First-principles data

BeSnAsP [I2_12_12_1, orthorhombic] was studied in HSE06+SOC, where its 900 K thermoelectric power (TEP) without doping equals 3 μV/K.
NbTaCo [Imma, orthorhombic] was studied in r²SCAN, where its volume per atom equals 16 Å3/atom.
Ru4GaAl3 [Pmmm, orthorhombic] was studied in r²SCAN, where its plasma energy ħω_p equals 6.91 eV, its root-mean-square Fermi velocity equals 5.52 ×10⁵ m/s, its resistivity–mean free path product (ρλ) equals 6.45 ×10⁻¹⁶ Ω m², its lowest Drude plasma frequency equals 6.20 eV, its maximum plasma frequency equals 7.39 eV and its ρ_0λ along the best axis equals 5.55 ×10⁻¹⁶ Ω m².
C on Al's site next to Ti on Al's site in α-Al2O3 [R-3c] was studied in r²SCAN, where its metastable transition level ε(+2/+1) measured from the VBM equals 3.42 eV.
the tetragonal AlInP2(100) [zincblende (110)]/tetragonal CuAlSe2(110) interface was studied in r2SCAN+rVV10 with HSE06 band edges (remark: not checked against measurements), where its valence band discontinuity ΔE_v (positive if higher in AlInP2) equals 0.16 eV and its conduction band discontinuity ΔE_c (positive if higher in AlInP2) equals 0.04 eV.
K5NaCl6 [C2/m] was studied in r2SCAN+rVV10, where its volume per atom equals 29 Å3/atom.
Within SevenNet-0 (machine-learned potential), TiPtNi2 [Cmcm, orthorhombic] is found to have a volume per atom of 13 Å3/atom.
WFe3 [Immm, orthorhombic] was studied in r²SCAN, where its n(W 5d) per atom summed over filled states equals 5.1, its mean energy of the filled tungsten 5d states measured from the Fermi level equals -3.32 eV, its n(Fe 3d) per atom summed over filled states equals 6.7 and its mean energy of the filled iron 3d states measured from the Fermi level equals -2.73 eV.